Calculated properties

compound & symmetry & theory & ΔEf [eV per atom] \\
\hline
MgAuSb & P63mc & r2SCAN meta-GGA & -0.37 \\
Sr2Ag4AlPbGe2 & C2 & DFT (PBEsol) & -0.31 \\
BrF5Sr & P2_1/m, monoclinic & PBE0 & -2.22 \\
inverse trirutile Mn2O6Te & P4_2/mnm, tetragonal & r2SCAN meta-GGA & -1.65 \\
IrNi3Y4 & Pmm2, orthorhombic & r2SCAN meta-GGA & -0.51 \\
Y3Ir2Al9 & Immm & r2SCAN meta-GGA & -0.72 \\
LiCuNpTe3 & Pmma & r2SCAN+rVV10 & -0.85 \\
C3CoN2PSr3 & Pm, monoclinic & r2SCAN meta-GGA & -0.61 \\
NiRuV & P-6m2, hexagonal & PET-OMat-S (machine-learned potential) & -0.08 \\
CrCu5 & C2/m & r2SCAN meta-GGA & 0.11 \\
Cu4InTb & F-43m, cubic & r2SCAN meta-GGA & -0.32 \\
Sr2Rh12Sn7 & P-6 & r2SCAN meta-GGA & -0.47 \\
Ag2Pt3Sr & P6/mmm, hexagonal & vdW-DF-cx & -0.40 \\
BaO7Si2Zn2 & Cmcm, orthorhombic & r2SCAN meta-GGA & -2.68 \\
HfPd5 & C2/m, monoclinic & r2SCAN meta-GGA & -0.62 \\
AlINiO6 & P4_2nm, tetragonal & r2SCAN meta-GGA & -1.35 \\
ordered Sr0.5Ca0.5Pd2In & P-6m2, hexagonal & r2SCAN meta-GGA & -0.71 \\
InLa3 & P6_3/mmc, hexagonal & r2SCAN meta-GGA & -0.39 \\
F7Rb3Th & Cm, monoclinic & r2SCAN meta-GGA & -3.67 \\
B2Co6Ga & Immm, orthorhombic & r2SCAN meta-GGA & -0.09 \\
CrIr4Ti8V3 & Pm-3m, cubic & r2SCAN meta-GGA & -0.66 \\
AgCu2Sn3 & R-3c, rhombohedral & r2SCAN meta-GGA & 0.07 \\
Fe7O16Si4 & P2_1/c, monoclinic & r2SCAN+U & -2.25 \\
Mg3MnO4 & R-3m & r2SCAN+U & -2.77 \\